Computed values

## AlGa$_{4}$B$_{3}$As$_{8}$ (Pmm2, no. 25)
PET-OMat-S (machine-learned potential) results
min. optical phonon freq. at Γ (imag. as negative): 51.92 cm⁻¹

## ZnAg$_{2}$SiO$_{4}$ (Pc, no. 7), -1.5% (001) biaxial strain
r²SCAN results
min. optical phonon freq. at Γ (imag. as negative): 37.65 cm⁻¹

## ScCa$_{2}$IO$_{6}$ (R3, no. 146)
HSE06 results
min. optical phonon freq. at Γ (imag. as negative): 117.4 cm⁻¹

## antiperovskite La3InO (Pm-3m), at 1 GPa
MACE-MPA-0 (machine-learned potential) results
min. optical phonon freq. at Γ (imag. as negative): 64.90 cm⁻¹

## Ga$_{3}$PtY$_{3}$Si$_{2}$ (P$\bar{6}$2m, no. 189)
HSE06 results
min. optical phonon freq. at Γ (imag. as negative): 95.44 cm⁻¹

## Sn$_{2}$Zn (Fm$\bar{3}$m, no. 225)
optB88-vdW results
min. optical phonon freq. at Γ (imag. as negative): 63.48 cm⁻¹

## AlGaK$_{2}$O$_{4}$ (P2/m, no. 10)
PBEsol results
min. optical phonon freq. at Γ (imag. as negative): 128.1 cm⁻¹
⟨ε$_{∞}$⟩: 3.529
long-wavelength index of refraction (isotropic average): 1.879

## Si2I (R-3m)
r2SCAN+rVV10 results
min. optical phonon freq. at Γ (imag. as negative): 28.44 cm⁻¹
mean κ$_{lat}$ (T = 300 K): 17.19 W m⁻¹ K⁻¹
basal-plane (⊥ c) lattice thermal conductivity at T = 300 K: 25.15 W m⁻¹ K⁻¹
average κ$_{L}$ at 300 K (isotopically pure): 17.71 W m⁻¹ K⁻¹